Computed values

At the MACE-MPA-0 (machine-learned potential) level, monoclinic SnGeSb2TeSe4 (space group Cm) shows a unit cell volume (Z = 2) of 545.9 Å³ and a volume per atom of 30.33 Å³.

According to PBE+U, orthorhombic Eu2Ni5Zn5 (space group Pmmm) has a unit cell volume (Z = 1) of 193.4 Å³.